With r²SCAN, we obtain for Sc2Zr2Zn (I4/mmm) a unit cell volume of 216.0 Å³ and a number of formula units Z of 2.

Calculations on BiCuOTe (P4/nmm) with r²SCAN+rVV10 yield a volume of the conventional unit cell of 153.7 Å³ and a number of formula units Z of 2.

Calculations on Sn3Ge5 (Ama2) with r²SCAN yield a cell volume of 871.7 Å³ and a number of formula units Z of 4.

Calculations on K2HfO3 (Cmcm) with r²SCAN yield a unit-cell volume of 425.0 Å³ and a number of formula units Z of 4.